Computed values

| Compound | Space group | Method | Result |
|---|---|---|---|
| V6CoAs | Pm-3 | r2SCAN | states at the Fermi level per eV per atom of its element (V 3d) 1.21; states at the Fermi level per eV per atom of its element (Co 3d) 0.77; states at the Fermi level per eV per atom of its element (As 4s) 0.024; states at the Fermi level per eV per atom of its element (As 4p) 0.18 |
| LaSc4Te6 | Cmcm | r2SCAN+rVV10 | states at the Fermi level per eV per atom of its element (La 5d) 0.23; states at the Fermi level per eV per atom of its element (La 4f) 0.099; states at the Fermi level per eV per atom of its element (Sc 3d) 1.12; states at the Fermi level per eV per atom of its element (Te 5s) 0.004; states at the Fermi level per eV per atom of its element (Te 5p) 0.056 |